Calculated properties

| compound | space group | case | functional | result |
|---|---|---|---|---|
| Ni5O8(1 1 0) surface | C2/m, #12 | outermost layer O, subsurface O and Ni, from the bulk band edges | DFT-HSE06 | valence band maximum below the vacuum level 7.08 eV |
| CaO | Pm-3m, #221 | - | DFT-r2SCAN | electron Fröhlich coupling constant 2.74; binding energy of the electron polaron 191 meV; electron effective mass including polaronic renormalisation 1.3 m0; Fröhlich polaron coupling constant for holes 3.13; E_bind of the hole polaron 219 meV; polaron effective mass mp* (holes) 2.0 m0 |
| AlBa3P3 | P21/c, #14 | - | r²SCAN+rVV10 shifted to the HSE06 gap | long-wavelength limit of the optical refractive index n∞ 2.76; high-frequency dielectric constant 7.61; refractive index at 589 nm 3.57; long-wavelength birefringence 0.092; birefringence value (Δn) at λ = 589 nm 0.577; direct absorption onset at α = 1 μm⁻¹ 2.02 eV |
| CaRhNiGe2 | I-4m2 | - | SevenNet-l3i5 (machine-learned potential) | Voigt–Reuss–Hill shear modulus 29.65 GPa; VRH-averaged elastic modulus E 79.76 GPa; second-order elastic constant C11 123.0 GPa; second-order elastic constant C12 60.47 GPa; second-order elastic constant C13 70.43 GPa; second-order elastic constant C33 124.1 GPa |
| Hf3S4 | Cmmm, #65 | - | DFT-r2SCAN | average Bader volume per Hf atom 13.0 Å^3; average Bader volume per S atom 23.3 Å^3 |
| anhydrite II (CaSO4) | - | C_O, 8f site at (0, 0.2, 0.58) | r²SCAN with HSE06 band edges | number of singly occupied orbitals in the +2 charge state 0.00; number of singly occupied orbitals in the +1 charge state 1; number of singly occupied orbitals in the 0 charge state 0.00; number of singly occupied orbitals in the -1 charge state 1; number of singly occupied orbitals in the -2 charge state 0.00 |
| Fe4Be3Si3O12Se | P2, #3 | - | r²SCAN+U shifted to the HSE06 gap | refractive index n at 23° from [100] (λ = 589 nm) 1.79; refractive index for 589 nm light polarised parallel to the b-axis 1.81; n at 589 nm along the indicatrix axis 24° from the crystallographic c axis 1.81 |
| BiSnCoLa4 | Cmcm, #63 | - | DFT-r2SCAN | electric field gradient Vzz at Bi -6.35 ×10²¹ V/m²; electric field gradient asymmetry η at the bismuth nucleus 0.20; magnitude of the Bi quadrupole coupling constant 64.8 MHz; highest-frequency Bi NQR line 10.8 MHz |